{"formula": "rhombohedral Sc₄IrPd₂Zn", "sg": "R3̄m", "xc": "r2SCAN", "electronic density of states at the Fermi level N(E_F) [per eV per atom]": 0.54}
{"formula": "tetragonal Mg₁₅In₄Sn", "sg": "P4/mmm", "xc": "r2SCAN", "electronic density of states at the Fermi level N(E_F) [per eV per atom]": 0.38}
{"formula": "triclinic RbV₂Br₈", "sg": "P1̄", "xc": "r2SCAN+U+rVV10", "electronic density of states at the Fermi level N(E_F) [per eV per atom]": 0.46}
{"formula": "rhombohedral RhPt₂Al₄", "sg": "R3̄m", "xc": "r2SCAN", "electronic density of states at the Fermi level N(E_F) [per eV per atom]": 0.12}
{"formula": "tetragonal La₈Sb₅Se", "sg": "I4̄", "xc": "r2SCAN+rVV10", "electronic density of states at the Fermi level N(E_F) [per eV per atom]": 1.10}
{"formula": "monoclinic Sr₆IrZn", "sg": "C2/m", "xc": "r2SCAN+rVV10", "electronic density of states at the Fermi level N(E_F) [per eV per atom]": 0.70}
{"formula": "ScPd2Si2", "sg": "P4/nmm", "xc": "r2SCAN", "electronic density of states at the Fermi level N(E_F) [per eV per atom]": 0.51}
{"formula": "hexagonal SrRuO₃ (SRO)", "sg": "P6₃/mmc", "xc": "r2SCAN", "electronic density of states at the Fermi level N(E_F) [per eV per atom]": 0.27}